{"compound": "ZrTi5Zn4", "space_group": "P4/mmm, #123", "method": "r2SCAN meta-GGA", "E above hull [meV/atom]": 61, "energy of cohesion [eV per atom]": 3.66, "electronic density of states at the Fermi level N(EF) [per eV per atom]": 0.53, "bare Sommerfeld coefficient [mJ/(mol K²)]": 12.4, "density [g/cc]": 6.04}
{"compound": "Ba2AlBiSb", "space_group": "Pmmn, #59", "method": "r2SCAN+rVV10", "E above hull [meV/atom]": 98, "energy of cohesion [eV per atom]": 3.60, "electronic density of states at the Fermi level N(EF) [per eV per atom]": 0.30, "bare Sommerfeld coefficient [mJ/(mol K²)]": 3.50, "density [g/cc]": 5.54, "heat of formation with spin-orbit effects included [eV per atom]": -0.885}
{"compound": "YCuBC", "space_group": "P4/nmm, #129", "method": "r2SCAN meta-GGA", "E above hull [meV/atom]": 28, "energy of cohesion [eV per atom]": 5.89, "electronic density of states at the Fermi level N(EF) [per eV per atom]": 0.23, "bare Sommerfeld coefficient [mJ/(mol K²)]": 2.20, "density [g/cc]": 5.78}
{"compound": "Y8Pd2Zn", "space_group": "C2/m, #12", "method": "r2SCAN meta-GGA", "E above hull [meV/atom]": 45, "energy of cohesion [eV per atom]": 4.26, "electronic density of states at the Fermi level N(EF) [per eV per atom]": 0.99, "bare Sommerfeld coefficient [mJ/(mol K²)]": 25.6, "density [g/cc]": 5.53}